With r2SCAN+rVV10, we obtain for Fr2ZrSe3 (Cmcm) a volume per atom of 38.2 Å^3/atom.

With r²SCAN, we obtain for Ru1 Sc4 Zr1 (P4/mmm, no. 123) a volume per atom of 22.1 Å^3/atom.

With MACE-MPA-0 (machine-learned potential), we obtain for KRbSn2O3 (R-3m) a volume per atom of 23.8 Å^3/atom.

Calculations on Co10 V2 Y1 (Immm, no. 71) with r²SCAN yield a volume per atom of 12.3 Å^3/atom.

Calculations on Pt1 Rh2 Se5 (P-1, no. 2) with r2SCAN+rVV10 yield a volume per atom of 19.8 Å^3/atom.

With PET-MAD-S 1.6 (machine-learned potential), we obtain for Ge2 Hf1 N8 Si3 (Cc, no. 9) a volume per atom of 12.0 Å^3/atom.

With r²SCAN, we obtain for Ag1 Cd7 (Fm-3m, no. 225) a volume per atom of 20.8 Å^3/atom.

With r²SCAN, we obtain for C1 Ge1 Ta2 (P6_3/mmc, no. 194) a volume per atom of 14.1 Å^3/atom.